Calculated properties

* Sr2Cu(SeO3)3 (space group P-1): Boltzmann equation in r²SCAN+U (remark: without scattering by spins) lattice thermal conductivity anisotropy κ_max/κ_min at 300 K (r2SCAN+U) 1.38, smallest principal value of the r2SCAN+U lattice thermal conductivity tensor at 300 K 1.15 W/m·K, κl,avg (300 K, phonon BTE, r2SCAN+U) 1.39 W/m·K